Computed values

r2SCAN with HSE06 band edges predicts that Si(N) in Y(CN2)F [P21/m, No. 11] (Wyckoff 2e, x = 0.56, y = 0.25, z = 0.78, equilibrated with the competing phases the compound would decompose into) (remark: further charges may be stable) has a formation energy with Fermi level at valence band top (charge +3) of 2.32 eV, a formation energy with Fermi level at valence band top (charge +2) of 3.71 eV, a formation energy with Fermi level at valence band top (charge +1) of 5.60 eV, a formation energy with Fermi level at valence band top (charge 0) of 7.32 eV and a formation energy with Fermi level at valence band top (charge -1) of 10.12 eV.
r2SCAN with HSE06 band edges predicts that V(Sc) in ScNbO4 [Pnc2, No. 30] (in the growth regime where the defect forms most readily) has a formation energy with Fermi level at valence band top (charge +2) of 2.73 eV, a formation energy with Fermi level at valence band top (charge +1) of 4.11 eV, a formation energy with Fermi level at valence band top (charge 0) of 5.26 eV and a formation energy with Fermi level at valence band top (charge -3) of 10.37 eV.
r2SCAN with HSE06 band edges predicts that interstitial Li in B [Pnnm] (in the growth that favours it most) has a formation energy with Fermi level at valence band top (charge +1) of 0.75 eV and a formation energy with Fermi level at valence band top (charge 0) of 2.92 eV.
r2SCAN+rVV10 with HSE06 band edges predicts that Se on Zn's site in Zn4TeSe3 [R3m] (site 3a at 0 0 0.49, in the growth that favours it most) (remark: further charges may be stable) has a formation energy with Fermi level at valence band top (charge +2) of 3.70 eV, a formation energy with Fermi level at valence band top (charge 0) of 2.78 eV, a formation energy with Fermi level at valence band top (charge -1) of 3.69 eV and a formation energy with Fermi level at valence band top (charge -2) of 4.80 eV.
r2SCAN+rVV10 with HSE06 band edges gives Mg on Cu's site in AgCu2TaSe4 [P-42m] (in the growth that favours it most) a formation energy with Fermi level at valence band top (charge +1) of 0.56 eV.
r2SCAN with HSE06 band edges gives Co(Mo) in MoTeO6 [R-3, No. 148] (chemical potential limit: equilibrium with host decomposition phases) (remark: further charges may be stable) a formation energy with Fermi level at valence band top (charge -3) of 9.43 eV.
r2SCAN+rVV10 with HSE06 band edges predicts that V(C) in C13H11ClCuN3 [Cmc21, No. 36] (Wyckoff site 8b, x = 0.18, y = 0.49, z = 0.23, at equilibrium with the host's decomposition phases) has a formation energy with Fermi level at valence band top (charge 0) of 0.17 eV.
r2SCAN+rVV10 with HSE06 band edges gives F on S's site in SrSn3S4 [Pm] (site 1a at 0.92 0 0.74, in the growth that favours it most) a formation energy with Fermi level at valence band top (charge +1) of 0.89 eV and a formation energy with Fermi level at valence band top (charge -1) of 2.49 eV.
r2SCAN with HSE06 band edges predicts that Cl(O) in LiNbO2 [P63/mmc, No. 194] (in the growth regime where the defect forms most readily) has a formation energy with Fermi level at valence band top (charge +1) of 2.35 eV, a formation energy with Fermi level at valence band top (charge 0) of 3.87 eV, a formation energy with Fermi level at valence band top (charge -1) of 5.79 eV and a formation energy with Fermi level at valence band top (charge -2) of 8.20 eV.
r2SCAN+rVV10 with HSE06 band edges predicts that Sb vacancy in Sb4(P2Se6)3 [P21/c] (site 4e at 0.39 0.21 0.64, in the growth that favours it most) (remark: further charges may be stable) has a formation energy with Fermi level at valence band top (charge +3) of 0.67 eV, a formation energy with Fermi level at valence band top (charge +2) of 0.41 eV, a formation energy with Fermi level at valence band top (charge +1) of 0.64 eV, a formation energy with Fermi level at valence band top (charge -1) of 1.97 eV, a formation energy with Fermi level at valence band top (charge -2) of 2.88 eV and a formation energy with Fermi level at valence band top (charge -3) of 3.78 eV.
r2SCAN with HSE06 band edges predicts that F(O) in CaZn3O4 [Cm, No. 8] (Wyckoff site 2a, (x, y, z) = (0.57, 0, 0.25), atomic chemical potentials minimizing the defect formation energy) has a formation energy with Fermi level at valence band top (charge +1) of -2.02 eV and a formation energy with Fermi level at valence band top (charge 0) of 0.96 eV.
r2SCAN+rVV10 with HSE06 band edges gives O(S) in Ba3ThSe5S2 [Imm2, No. 44] (in the growth regime where the defect forms most readily) (remark: further charges may be stable) a formation energy with Fermi level at valence band top (charge +2) of 2.80 eV, a formation energy with Fermi level at valence band top (charge +1) of 2.21 eV and a formation energy with Fermi level at valence band top (charge 0) of 2.38 eV.
r2SCAN with HSE06 band edges gives Tm(i) in RbTmO2 [R-3m, No. 166] (in the growth regime where the defect forms most readily) (remark: further charges may be stable) a formation energy with Fermi level at valence band top (charge +1) of 4.94 eV.
r2SCAN with HSE06 band edges predicts that O(i) in CrVO4-type InPO4 (in the growth regime where the defect forms most readily) (remark: further charges may be stable) has a formation energy with Fermi level at valence band top (charge 0) of 3.56 eV, a formation energy with Fermi level at valence band top (charge -1) of 7.30 eV and a formation energy with Fermi level at valence band top (charge -2) of 9.99 eV.
r2SCAN with HSE06 band edges predicts that Si(Al) in Ba6Sc2Al4O15 [P2/c, No. 13] (Wyckoff site 4g, x = 0.22, y = 0.26, z = 0.77, growth conditions minimizing the defect's E_form) has a formation energy with Fermi level at valence band top (charge +1) of -3.42 eV.
r2SCAN+rVV10 with HSE06 band edges gives Se(Te) in AgGaTeSe [Cc, No. 9] (in the growth regime where the defect forms most readily) a formation energy with Fermi level at valence band top (charge 0) of 0.04 eV.